Simulation summary

| formula | symmetry | case | functional | result |
|---|---|---|---|---|
| W2SiSe6 | Aem2 | interstitial H atom | the study of a defect (r2SCAN+rVV10, against HSE06's band edges) | ΔHf of the defect at EF = E_VBM + Eg/2 in its most favorable growth limit 1.67 eV |
| ordered Hf0.5Ti0.5O2 | P21212 | interstitial Cu atom | the study of a defect (r2SCAN, against HSE06's band edges, with one trapped carrier's self-interaction removed) | ΔHf of the defect at EF = E_VBM + Eg/2 in its most favorable growth limit 0.52 eV; ΔEf of the interstitial (EF at mid-gap, μ of the pure element) 0.52 eV |
| Ti4Sr3BaO12 | I4mm | F substituting for O | the study of a defect (r2SCAN, against HSE06's band edges, with one trapped carrier's self-interaction removed) | ΔHf of the defect at EF = E_VBM + Eg/2 in its most favorable growth limit -1.51 eV |
| Ag2CdSnSe2S2 | C2 | Ge on S's site | the study of a defect (r2SCAN+rVV10, against HSE06's band edges) | ΔHf of the defect at EF = E_VBM + Eg/2 in its most favorable growth limit 2.65 eV |
| Sn3Zn3Cu6Se4S8 | Cm | Ag substituting for Cu | the study of a defect (r2SCAN, against HSE06's band edges) | ΔHf of the defect at EF = E_VBM + Eg/2 in its most favorable growth limit 0.25 eV |
| Al2Si2O7 | C2/c | interstitial Cu | the study of a defect (r2SCAN, against HSE06's band edges) | ΔHf of the defect at EF = E_VBM + Eg/2 in its most favorable growth limit 2.42 eV; E_f(Cu_i) at EF = E_VBM + Eg/2 with μ_Cu at its elemental value 2.42 eV |
| Hg3Ge23 | Pm-3n | interstitial H atom | the study of a defect (r2SCAN+rVV10, against HSE06's band edges) | ΔHf of the defect at EF = E_VBM + Eg/2 in its most favorable growth limit 1.66 eV |
| Mo2ThO8 | P21/c | interstitial Ru atom | the study of a defect (r2SCAN, against HSE06's band edges) | ΔHf of the defect at EF = E_VBM + Eg/2 in its most favorable growth limit 1.45 eV; E_f(Ru_i) at EF = E_VBM + Eg/2 with μ_Ru at its elemental value 1.45 eV |
| CdAl4As4S | R3m | S vacancy | the study of a defect (r2SCAN+rVV10, against HSE06's band edges) | ΔHf of the defect at EF = E_VBM + Eg/2 in its most favorable growth limit 1.35 eV |
| Nb8SrO14 | Pbam | interstitial F atom | the study of a defect (r2SCAN, against HSE06's band edges) | ΔHf of the defect at EF = E_VBM + Eg/2 in its most favorable growth limit 1.93 eV; ΔEf of the interstitial (EF at mid-gap, μ of the pure element) -2.27 eV |